{"formula": "In2SbTe", "sg": "R-3m", "xc": "DFT (r2SCAN)", "magnetic moment [μB/formula unit]": 0.00}
{"formula": "Cu2LiNaTe2", "sg": "R3m", "xc": "hybrid DFT (HSE06)", "total magnetic moment per formula unit [μB]": 0.00}